formula  space group  case  functional  remark  result  measured
6H-SiC (0001) covered by V2Ga5  -  -  r²SCAN with HSE06 band edges  this method failed its lab check  Schottky barrier Φn 1.09 eV; Schottky barrier Φp 1.82 eV  -
Y6Cu5Ga  Cmmm  -  r2SCAN meta-GGA  -  intensity reflection coefficient at 450 nm 36 %; intensity reflection coefficient at 550 nm 41 %; intensity reflection coefficient at 633 nm 45 %; intensity reflection coefficient at 650 nm 46 %  -
NaNO2  Imm2  -  B3LYP  -  calculated bandgap 4.76 eV  optical gap 3.14 eV (293 K)
ScCdCsO3  Cmcm  -  r2SCAN meta-GGA  -  energy above the ground-state hull 10 meV per atom; atomisation energy per atom 4.74 eV atom⁻¹; crystallographic density Dx 5.69 g/cc  -
NaPbYBr6  P-31c  -  r²SCAN+rVV10  -  atomic volume 32.7 Å³/atom  -
Y8Sb3AsTe4  R-3m  121Sb Mössbauer effect  r²SCAN+rVV10  -  antimony isomer shift referenced to InSb 1.71 mm/s; Mössbauer quadrupole coupling of antimony -0.55 mm/s; EFG Vzz (Sb) 1.25 ×10²¹ V/m²; EFG asymmetry parameter η at the Sb site 0.71  -
ordered Ge0.1Si0.9  R3m  -  HISS  -  average electron effective mass 0.25 m_0  -
PdCo2Se6  C2/m  -  r²SCAN+rVV10  -  ρλ along the worst axis 69.3 ×10⁻¹⁶ Ω m²  -
ReKBr6  R-3  (0001)-plane biaxial strain: -3%, cell clamped out of plane  r2SCAN meta-GGA  -  electronic density of states near the Fermi level (within about 0.2 eV) 0.492 states/eV per atom; spin polarization near EF 99.99 %; maximum atom-resolved spin moment 1.797 μ_B; E(ε) − E(0) 6.961 meV per atom; ⟨σ∥⟩ (tension positive) -1.163 GPa  -
InSmTeSe  R3m  superlattice period 1 + 1  GGA-PBEsol  -  electronic density of states near the Fermi level (within about 0.4 eV) 2.244 states/eV per atom; spin polarization near EF 81.35 %; maximum atom-resolved spin moment 5.359 μ_B  -
CaCrMoO6  Cm  -  PBEsol+DMFT  -  calculated bandgap 0.41 eV  -
ordered PbZr0.5Ti0.5O3  Pm  -  r2SCAN meta-GGA  -  E_f -2.62 eV atom⁻¹  -
NbGe2 (0001) contact on Te (10-10)  -  -  r²SCAN+rVV10 with HSE06 band edges  this method failed a lab check: a barrier's change between two metals on one substrate  Schottky barrier Φn 0.40 eV; Schottky barrier Φp 0.01 eV  -
Ga8Cu3Ni2  Cmmm  -  r2SCAN meta-GGA  -  hyperbolic window width 0.00 eV; average imaginary part of the interband relative permittivity (800–2500 nm) 24  -
CdF2 (111) deposited on Ta2O5 (111)  -  -  r²SCAN+rVV10 with HSE06 band edges  -  valence band offset (CdF2 relative to Ta2O5) -1.63 eV; conduction band offset (CdF2 relative to Ta2O5) -1.09 eV  -
TiCaF6  Fm-3m  +2% isotropic strain within the (001) plane  HSE06 hybrid DFT  -  calculated bandgap 6.94 eV  -